| crystal | space group | functional | remark | result |
|---|---|---|---|---|
| LiLuNiSn | F-43m, cubic | r2SCAN | - | volume of the unit cell (16 atoms) 264.6 Å³; volume per atom 16.54 Å³ |
| Mn$_{2}$Co$_{3}$Si | Cmmm, orthorhombic | PBEsol | - | volume of the unit cell (24 atoms) 261.5 Å³; volume per atom 10.90 Å³ |
| In$_{4}$N$_{2}$PAs | I-42m, tetragonal | PBEsol | - | volume of the unit cell 329.1 Å³; number of atoms in the cell 16 |
| GeSiO$_{4}$ | P-42$_{1}$m, tetragonal | r2SCAN | - | volume of the unit cell 103.1 Å³; number of formula units Z 2 |
| ScZrCH | P3m1, trigonal | BEEF-vdW | - | volume of the unit cell (4 atoms) 53.16 Å³; volume per atom 13.29 Å³ |
| Pt3AgGa2 | P4/mmm | r2SCAN | - | volume of the unit cell 91.39 Å³; number of formula units Z 1 |
| Fe$_{2}$Pt$_{3}$Ni$_{3}$ | P4mm, tetragonal | MACE-MPA-0 (machine-learned potential) | - | volume of the unit cell 105.8 Å³; number of atoms in the cell 8; volume per atom 13.22 Å³ |
| ThSbTe | Immm, orthorhombic | rev-vdW-DF2 | - | volume of the unit cell (12 atoms) 387.2 Å³ |
| Cu$_{2}$In$_{2}$SeS$_{3}$ | C2, monoclinic | PET-OMat-S (machine-learned potential) | - | volume of the unit cell 361.2 Å³; number of formula units Z 2 |
| TiNbC$_{2}$ | P4/mmm, tetragonal | PBE | - | volume of the unit cell 43.03 Å³; number of formula units Z 1 |
| Na2O | Fm-3m | MACE-MPA-0 (machine-learned potential) | - | volume of the unit cell (Z = 4) 174.7 Å³ |
| AgGeSeF | P4/nmm, tetragonal | optB88-vdW | - | volume of the unit cell 146.7 Å³; number of formula units Z 2; volume per atom 18.34 Å³ |
| HfAgCuIn | F-43m, cubic | r2SCAN | - | volume of the unit cell (Z = 4) 281.2 Å³ |
| Y$_{3}$CuS$_{6}$ | P-1, triclinic | r2SCAN | - | volume of the unit cell (10 atoms) 222.1 Å³ |
| Nd$_{3}$Ni$_{13}$B$_{2}$ | P6/mmm, hexagonal | PBE+D3 | - | volume of the unit cell 232.6 Å³; number of formula units Z 1 |
| NiPt | I41/amd | PBEsol | - | volume of the unit cell 102.9 Å³; number of atoms in the cell 8; volume per atom 12.86 Å³ |
| MgBe$_{2}$S$_{3}$ | I-4m2, tetragonal | HSE06 | - | volume of the unit cell (12 atoms) 201.7 Å³; volume per atom 16.81 Å³ |
| SnWS$_{3}$Se | C2/m, monoclinic | BEEF-vdW | - | volume of the unit cell (Z = 4) 588.2 Å³ |
| NbV$_{3}$Mo$_{6}$ | P-1, triclinic | r2SCAN | - | volume of the unit cell (20 atoms) 302.0 Å³; volume per atom 15.10 Å³ |
| CsBiO$_{3}$ | Pm-3m, cubic | PET-OMat-S (machine-learned potential) | - | volume of the unit cell (5 atoms) 86.40 Å³ |
| GdPt$_{2}$Cd$_{5}$ | Immm, orthorhombic | r2SCAN | - | volume of the unit cell 341.9 Å³; number of atoms in the cell 16 |
| La$_{2}$NiCu$_{3}$ | Pmm2, orthorhombic | PBEsol | - | volume of the unit cell 116.7 Å³; number of atoms in the cell 6; volume per atom 19.45 Å³ |
| Sc$_{2}$CrRu$_{5}$B$_{2}$ | P4/mbm, tetragonal | r2SCAN | - | volume of the unit cell (Z = 2) 256.6 Å³ |
| SrLa2Cu6 | P6/mmm | PBEsol | - | volume of the unit cell 180.9 Å³; number of formula units Z 1 |
| GaTi2SiN5 | P21/c | r2SCAN | - | volume of the unit cell (36 atoms) 380.9 Å³ |
| Al5GaN4As2 | P31m | r2SCAN | - | volume of the unit cell 167.9 Å³; number of formula units Z 1; volume per atom 13.99 Å³ |
| MnNb$_{2}$Rh$_{3}$ | P4/mmm, tetragonal | PBEsol | not the ground state | volume of the unit cell (Z = 1) 87.99 Å³ |
| SrHg$_{2}$Sn$_{2}$ | P2$_{1}$/m, monoclinic | r2SCAN+SOC | - | volume of the unit cell 282.4 Å³; number of formula units Z 2; volume per atom 28.24 Å³ |
| Y3AlC | Pm-3m | AM05 | - | volume of the unit cell (5 atoms) 113.3 Å³; volume per atom 22.66 Å³ |
| Hf$_{2}$Ni$_{2}$SiGe$_{3}$ | Amm2, orthorhombic | r2SCAN+rVV10 | - | volume of the unit cell (16 atoms) 243.2 Å³; volume per atom 15.20 Å³ |
| ScS2 | C2/m | WC | - | volume of the unit cell (Z = 4) 227.7 Å³ |
| NaAl(CO3)(OH)2 | Imma | r2SCAN | - | volume of the unit cell 389.6 Å³; number of atoms in the cell 40 |